{"formula": "MgTiNi2Bi2", "sg": "I-42d", "case": "(110) surface, no spin", "xc": "r2SCAN", "VBM depth below vacuum [eV]": 4.12}
{"formula": "(010)-oriented Ga5P4Sb surface", "sg": "Cm", "case": "5.9 Å slab", "xc": "r2SCAN", "VBM depth below vacuum [eV]": 5.42}